A neutral V(O) center in barium manganese oxide Ba3Mn2O8 in R-3m (site 6c at 0 0 0.33, O-rich) was studied in r²SCAN+U, where its formation energy E_f equals 3.18 eV.
Within r²SCAN+rVV10, RbHI in C2/m is found to have an abs(CQ) for H of 0.210 MHz, a highest H NQR frequency of 0.159 MHz, an EFG Vzz (I) of -1.09 ×10²¹ V/m², a η of the EFG at I of 0.60, an abs(CQ) for I of 18.1 MHz and a highest I NQR frequency of 5.12 MHz.